compound  symmetry  system  method  mean voltage for removing all the Li, by PBEsol+U+V [V]
LiFe(SO4)F  C2/c  element: Li  PBEsol+U+V (each end's U and V by linear response)  4.18